LaCu3S3 [R-3] by DFT (r2SCAN) => highest phonon frequency 328 cm-1, mean phonon frequency 167 cm-1, Debye temperature of the mean phonon frequency 320 K, widest phonon gap 48 cm-1, zero point energy 31.1 meV/atom, isochoric specific heat at 298 K 0.384 J/(g K)
orthorhombic ScIn2S4 [Imma, orthorhombic] by DFT (r2SCAN) => highest phonon frequency 325 cm-1, mean phonon frequency 178 cm-1, Debye temperature of the mean phonon frequency 342 K, widest phonon gap 0 cm-1, zero point energy 33.1 meV/atom, isochoric specific heat at 298 K 0.403 J/(g K)
rhombohedral NiCr2GeO6 [R3, rhombohedral] by r²SCAN+U => highest phonon frequency 715 cm-1, highest longitudinal phonon frequency at gamma 699 cm-1, mean phonon frequency 416 cm-1, Debye temperature of the mean phonon frequency 798 K, widest phonon gap 19 cm-1, zero point energy 77.3 meV/atom
orthorhombic K3TaS4 [Pnma, orthorhombic] by r²SCAN+rVV10 => highest phonon frequency 455 cm-1, highest longitudinal phonon frequency at gamma 455 cm-1, mean phonon frequency 168 cm-1, Debye temperature of the mean phonon frequency 323 K, widest phonon gap 214 cm-1, zero point energy 31.3 meV/atom
tetragonal Ba3FeSbO7 [I4mm, tetragonal] by r²SCAN+U => highest phonon frequency 765 cm-1, highest longitudinal phonon frequency at gamma 711 cm-1, mean phonon frequency 284 cm-1, Debye temperature of the mean phonon frequency 544 K, widest phonon gap 11 cm-1, zero point energy 52.8 meV/atom
rhombohedral Sr6CdZr(BO3)6 [R-3, rhombohedral] by DFT (r2SCAN) => highest phonon frequency 1373 cm-1, highest longitudinal phonon frequency at gamma 1373 cm-1, mean phonon frequency 462 cm-1, Debye temperature of the mean phonon frequency 887 K, widest phonon gap 199 cm-1, zero point energy 86.0 meV/atom
NiIrF6 [R-3] by r²SCAN+U => highest phonon frequency 648 cm-1, highest longitudinal phonon frequency at gamma 646 cm-1, mean phonon frequency 301 cm-1, Debye temperature of the mean phonon frequency 578 K, widest phonon gap 55 cm-1, zero point energy 56.0 meV/atom
SnAs4Te7 [P-3m1] by r²SCAN+rVV10 (remark: has imaginary modes; may be too low, without LO-TO splitting) => highest phonon frequency 198 cm-1
KCdCl3 [Pnma] by r²SCAN+rVV10 => highest phonon frequency 263 cm-1, highest longitudinal phonon frequency at gamma 263 cm-1, mean phonon frequency 136 cm-1, Debye temperature of the mean phonon frequency 262 K, widest phonon gap 9 cm-1, zero point energy 25.4 meV/atom
hexagonal Cs3V2Cl9 [P63/mmc, hexagonal] by r²SCAN+U+rVV10 => highest phonon frequency 372 cm-1, highest longitudinal phonon frequency at gamma 371 cm-1, mean phonon frequency 153 cm-1, Debye temperature of the mean phonon frequency 293 K, widest phonon gap 49 cm-1, zero point energy 28.4 meV/atom
WGe2 [I4/mmm] by DFT (r2SCAN) => highest phonon frequency 279 cm-1, mean phonon frequency 175 cm-1, Debye temperature of the mean phonon frequency 335 K, widest phonon gap 0 cm-1, zero point energy 32.5 meV/atom, isochoric specific heat at 298 K 0.213 J/(g K)
monoclinic Fe3Se4 [C2/m] by r²SCAN+rVV10 (remark: may be too low, without LO-TO splitting) => highest phonon frequency 239 cm-1
melilite Sr2CoGe2O7 by r²SCAN+U => highest phonon frequency 861 cm-1, highest longitudinal phonon frequency at gamma 861 cm-1, mean phonon frequency 342 cm-1, Debye temperature of the mean phonon frequency 656 K, widest phonon gap 142 cm-1, zero point energy 63.6 meV/atom
rhombohedral calcium manganate [R-3, rhombohedral] by r²SCAN+U => highest phonon frequency 682 cm-1, highest longitudinal phonon frequency at gamma 673 cm-1, mean phonon frequency 379 cm-1, Debye temperature of the mean phonon frequency 727 K, widest phonon gap 34 cm-1, zero point energy 70.5 meV/atom; vs measured: CaMnO3 (Pnma): Debye temperature = 490 K (calorimetric, from low-temperature T^3 term, 3 to 10 K)
rhombohedral Lu6WO12 [R-3, rhombohedral] by DFT (r2SCAN) => highest phonon frequency 808 cm-1, mean phonon frequency 329 cm-1, Debye temperature of the mean phonon frequency 632 K, widest phonon gap 97 cm-1, zero point energy 61.3 meV/atom, isochoric specific heat at 298 K 0.262 J/(g K)
tetragonal Cr5Si3 [I4/mcm, tetragonal] by DFT (r2SCAN) => highest phonon frequency 563 cm-1, mean phonon frequency 276 cm-1, Debye temperature of the mean phonon frequency 529 K, widest phonon gap 0 cm-1, zero point energy 51.3 meV/atom, isochoric specific heat at 298 K 0.496 J/(g K); vs measured: Cr5Si3 (I4/mcm): Debye temperature = 502 K (film, from parallel-resistor fit to resistivity curve, Bloch-Grüneisen resistivity fit)
B-type erbium monosilicate by DFT (r2SCAN) => highest phonon frequency 1058 cm-1, highest longitudinal phonon frequency at gamma 1057 cm-1, mean phonon frequency 406 cm-1, Debye temperature of the mean phonon frequency 779 K, widest phonon gap 236 cm-1, zero point energy 75.6 meV/atom
NiPdF6 [R-3] by r²SCAN+U => highest phonon frequency 645 cm-1, highest longitudinal phonon frequency at gamma 642 cm-1, mean phonon frequency 315 cm-1, Debye temperature of the mean phonon frequency 605 K, widest phonon gap 149 cm-1, zero point energy 58.7 meV/atom
orthorhombic lead hydroxide chloride [Pnma, orthorhombic] by DFT (r2SCAN) => highest phonon frequency 3752 cm-1, highest longitudinal phonon frequency at gamma 3752 cm-1, mean phonon frequency 533 cm-1, Debye temperature of the mean phonon frequency 1022 K, widest phonon gap 3047 cm-1, zero point energy 99.1 meV/atom
orthorhombic Ba2ScAlSe5 [Cmc21, orthorhombic] by r²SCAN+rVV10 => highest phonon frequency 417 cm-1, highest longitudinal phonon frequency at gamma 417 cm-1, mean phonon frequency 149 cm-1, Debye temperature of the mean phonon frequency 285 K, widest phonon gap 33 cm-1, zero point energy 27.6 meV/atom
trigonal BaHf(PO4)2 [P-3, trigonal] by DFT (r2SCAN) => highest phonon frequency 1202 cm-1, highest longitudinal phonon frequency at gamma 1200 cm-1, mean phonon frequency 460 cm-1, Debye temperature of the mean phonon frequency 882 K, widest phonon gap 344 cm-1, zero point energy 85.5 meV/atom
tetragonal KPb2Br5 [I4/mcm, tetragonal] by r²SCAN+rVV10 => highest phonon frequency 157 cm-1, highest longitudinal phonon frequency at gamma 155 cm-1, mean phonon frequency 81 cm-1, Debye temperature of the mean phonon frequency 156 K, widest phonon gap 0 cm-1, zero point energy 15.1 meV/atom
rhombohedral ordered Ga0.5Al0.5Sb [R3m, rhombohedral] by r²SCAN+rVV10 => highest phonon frequency 335 cm-1, highest longitudinal phonon frequency at gamma 332 cm-1, mean phonon frequency 174 cm-1, Debye temperature of the mean phonon frequency 333 K, widest phonon gap 76 cm-1, zero point energy 32.3 meV/atom
orthorhombic germanium(II) oxide [P212121, orthorhombic] by DFT (r2SCAN) => highest phonon frequency 684 cm-1, highest longitudinal phonon frequency at gamma 663 cm-1, mean phonon frequency 289 cm-1, Debye temperature of the mean phonon frequency 555 K, widest phonon gap 7 cm-1, zero point energy 53.8 meV/atom